Calculated properties

DFT (r2SCAN) gives BaAg3Cd2 (space group Cmmm) a bulk elastic modulus of 55 GPa.

r2SCAN+U gives GaVO2 (space group C2/m) a largest on-site spin moment (sphere-integrated) of 1.46 Bohr magnetons.

DFT (r2SCAN) predicts that orthorhombic ScMoB2 (space group Amm2) has a principal EFG component V_zz at the Sc site of -0.63 ×10²¹ V/m², an asymmetry parameter of the electric field gradient at Sc of 0.02, an abs(C_Q) for Sc of 3.36 MHz, a Sc NQR frequency ν_NQR (highest line) of 0.720 MHz, a principal EFG component V_zz at the Mo site of -5.62 ×10²¹ V/m² and an asymmetry parameter of the electric field gradient at Mo of 0.00.

DFT (r2SCAN) gives tetragonal La3Fe2Ge2N3 (space group I4/mmm) an atomic volume of 16.9 Å³ per atom.

DFT (r2SCAN) gives cubic ScZrIrPd (space group F-43m) an interband contribution to ε_2 at 0.5 eV of 45, an interband contribution to ε_2 at 0.75 eV of 49, an interband contribution to ε_2 at 1 eV of 40, an interband contribution to ε_2 at 1.25 eV of 22, an interband contribution to ε_2 at 1.5 eV of 18 and an interband contribution to ε_2 at 2 eV of 11.

hybrid DFT (HSE06) gives trigonal Cs3PbMn2Cl9 (space group P-3m1) a calculated band-gap energy of 4.38 eV.

DFT (r2SCAN) predicts that tetragonal Ti2NbZnN (space group P4/mmm) has an average Bader charge of Ti of 1.19 e, an average Bader charge of Nb of 0.72 e, an average Bader charge of Zn of -1.11 e and an average Bader charge of N of -1.99 e.

DFT (r2SCAN) predicts that tetragonal Nb5SnB2 (space group I4/mcm) has an absorption cross section per unit volume of a small sphere in water from 400 to 700 nm of 12 μm²/μm³ and an absorption cross section per unit volume of a small sphere in water from 700 to 1350 nm of 4.2 μm²/μm³.

DFT (r2SCAN) predicts that monoclinic V2CrAs4 (space group C2/m) has an atomic volume of 17.4 Å³ per atom.

DFT (r2SCAN) gives ZrIrSn (space group P-62c) an average atomic basin volume of zirconium from Bader analysis of 14.0 Å³, an average atomic basin volume of iridium from Bader analysis of 24.3 Å³ and an average atomic basin volume of tin from Bader analysis of 19.3 Å³.

DFT (r2SCAN) predicts that monoclinic OsRuFe2P8 (space group C2/m) has an atomic volume of 13.7 Å³ per atom.

r2SCAN+U predicts that Tm2Cr2O7 (space group I41/a) (remark: 4f levels left out) has a calculated minimum direct band gap of 0.61 eV.

DFT (r2SCAN) predicts that monoclinic Ca2CrVO6 (space group C2/m) (using the Ca2CrTaO6 cell parameters) (remark: doubtful) has an average electron effective mass of 1.01 m_0.

hybrid DFT (HSE06) gives orthorhombic K2TlBi (space group Pbcm) a calculated E_g^SOC of 0.00 eV.

DFT (r2SCAN) predicts that La2RuCu3Sn4 (space group P-4m2) has an average Bader charge of La of 1.53 e, an average Bader charge of Ru of -0.80 e, an average Bader charge of Cu of -0.42 e and an average Bader charge of Sn of -0.24 e.

DFT (r2SCAN) predicts that cubic Pd3Bi2S2 (space group I2_13) has an enthalpy of formation of -0.39 eV per atom.